Computed values

Formula & Space group & Theory & Result \\
\hline
Y$_{3}$BiO$_{3}$ & C2/m & r²SCAN & rms atomic displacement of yttrium per Cartesian direction at 0 K 0.038 Å; rms atomic displacement of bismuth per Cartesian direction at 0 K 0.033 Å; rms atomic displacement of oxygen per Cartesian direction at 0 K 0.059 Å \\
Sn$_{2}$Sb$_{2}$Se$_{5}$ & P$\bar{3}$m1 & r²SCAN+rVV10 & rms atomic displacement of tin per Cartesian direction at 0 K 0.045 Å; rms atomic displacement of antimony per Cartesian direction at 0 K 0.046 Å; rms atomic displacement of selenium per Cartesian direction at 0 K 0.047 Å \\
FeAsO4 & Imma & r²SCAN+U & rms atomic displacement of iron per Cartesian direction at 0 K 0.040 Å; rms atomic displacement of arsenic per Cartesian direction at 0 K 0.035 Å; rms atomic displacement of oxygen per Cartesian direction at 0 K 0.058 Å \\
ZrSe3 & P21/m & r²SCAN+rVV10 & rms atomic displacement of zirconium per Cartesian direction at 0 K 0.037 Å; rms atomic displacement of selenium per Cartesian direction at 0 K 0.044 Å \\
Rb3BS3 & P21/c & r²SCAN+rVV10 & rms atomic displacement of rubidium per Cartesian direction at 0 K 0.057 Å; rms atomic displacement of boron per Cartesian direction at 0 K 0.064 Å; rms atomic displacement of sulfur per Cartesian direction at 0 K 0.064 Å \\
BaSrCu$_{2}$Se$_{2}$F$_{2}$ & P4mm & r²SCAN & rms atomic displacement of barium per Cartesian direction at 0 K 0.038 Å; rms atomic displacement of strontium per Cartesian direction at 0 K 0.042 Å; rms atomic displacement of copper per Cartesian direction at 0 K 0.063 Å; rms atomic displacement of selenium per Cartesian direction at 0 K 0.045 Å; rms atomic displacement of fluorine per Cartesian direction at 0 K 0.063 Å \\
Cu2O3 & R-3c & r²SCAN & rms atomic displacement of copper per Cartesian direction at 0 K 0.035 Å; rms atomic displacement of oxygen per Cartesian direction at 0 K 0.052 Å \\
DyAlO$_{3}$ & Pnma & r²SCAN & rms atomic displacement of dysprosium per Cartesian direction at 0 K 0.030 Å; rms atomic displacement of aluminum per Cartesian direction at 0 K 0.041 Å; rms atomic displacement of oxygen per Cartesian direction at 0 K 0.051 Å \\
MnPtTeO$_{6}$ & P$\bar{3}$1c & r²SCAN+U & rms atomic displacement of manganese per Cartesian direction at 0 K 0.044 Å; rms atomic displacement of platinum per Cartesian direction at 0 K 0.025 Å; rms atomic displacement of tellurium per Cartesian direction at 0 K 0.028 Å; rms atomic displacement of oxygen per Cartesian direction at 0 K 0.053 Å \\
Zn2SnSe4 & I-42m & r²SCAN+rVV10 & rms atomic displacement of zinc per Cartesian direction at 0 K 0.049 Å; rms atomic displacement of tin per Cartesian direction at 0 K 0.039 Å; rms atomic displacement of selenium per Cartesian direction at 0 K 0.044 Å \\
NbNiGa & F$\bar{4}$3m & r²SCAN & rms atomic displacement of niobium per Cartesian direction at 0 K 0.032 Å; rms atomic displacement of nickel per Cartesian direction at 0 K 0.037 Å; rms atomic displacement of gallium per Cartesian direction at 0 K 0.038 Å \\
Zr2InC MAX phase & P63/mmc & r²SCAN & rms atomic displacement of zirconium per Cartesian direction at 0 K 0.032 Å; rms atomic displacement of indium per Cartesian direction at 0 K 0.040 Å; rms atomic displacement of carbon per Cartesian direction at 0 K 0.053 Å \\
Tm4RhIn & F-43m & r²SCAN & rms atomic displacement of thulium per Cartesian direction at 0 K 0.036 Å; rms atomic displacement of rhodium per Cartesian direction at 0 K 0.041 Å; rms atomic displacement of indium per Cartesian direction at 0 K 0.039 Å \\
Rb$_{2}$Sn(IO$_{3}$)$_{6}$ & R$\bar{3}$ & r²SCAN & rms atomic displacement of rubidium per Cartesian direction at 0 K 0.051 Å; rms atomic displacement of tin per Cartesian direction at 0 K 0.034 Å; rms atomic displacement of iodine per Cartesian direction at 0 K 0.037 Å; rms atomic displacement of oxygen per Cartesian direction at 0 K 0.067 Å \\
Pr$_{3}$WO$_{6}$(BO$_{3}$) & P6$_{3}$ & r²SCAN & rms atomic displacement of praseodymium per Cartesian direction at 0 K 0.032 Å; rms atomic displacement of tungsten per Cartesian direction at 0 K 0.027 Å; rms atomic displacement of boron per Cartesian direction at 0 K 0.052 Å; rms atomic displacement of oxygen per Cartesian direction at 0 K 0.057 Å \\
CsDyZnTe3 & Cmcm & r²SCAN+rVV10 & rms atomic displacement of cesium per Cartesian direction at 0 K 0.051 Å; rms atomic displacement of dysprosium per Cartesian direction at 0 K 0.038 Å; rms atomic displacement of zinc per Cartesian direction at 0 K 0.052 Å; rms atomic displacement of tellurium per Cartesian direction at 0 K 0.041 Å \\